First-principles data

## orthorhombic Ni2Pt5Ge (Pbam, No. 55)
r²SCAN results
number of electrons in occupied 4p states per Ge atom: 2.8
band center ε_4p − E_F of occupied Ge states: -5.44 eV

## Sc2CuSn6 (Cmmm)
r²SCAN results
number of electrons in occupied 3d states per Sc atom: 1.9
band center ε_3d − E_F of occupied Sc states: -1.76 eV
number of electrons in occupied 3d states per Cu atom: 9.7
band center ε_3d − E_F of occupied Cu states: -3.86 eV
number of electrons in occupied 5s states per Sn atom: 1.5
band center ε_5s − E_F of occupied Sn states: -7.36 eV